DFT (r2SCAN) gives PtCo₂Si₂ [P4/mbm] a formation energy of -0.39 eV per atom.
DFT (r2SCAN) predicts that Ca2HfPt4Ga3 [P-4m2] has a permittivity at 633 nm (ε1) of -7.4 and a permittivity at 633 nm (ε2) of 16.
r²SCAN+rVV10 predicts that Rb2CuFeSe4 [Fddd] has a quadrupole coupling size (Cu) of 2.58 MHz, a highest NQR line (Cu) of 1.34 MHz, a field gradient Vzz (Fe) of -0.24 ×10²¹ V/m², a field gradient's asymmetry (Fe) of 0.24, a field gradient Vzz (Se) of -17.0 ×10²¹ V/m² and a field gradient's asymmetry (Se) of 0.92.
r²SCAN+rVV10 gives SmTlGeS₄ [P2₁/m] a field gradient Vzz (Tl) of 5.79 ×10²¹ V/m², a field gradient's asymmetry (Tl) of 0.03, a field gradient Vzz (Ge) of -2.94 ×10²¹ V/m², a field gradient's asymmetry (Ge) of 0.07, a quadrupole coupling size (Ge) of 13.9 MHz and a highest NQR line (Ge) of 2.32 MHz.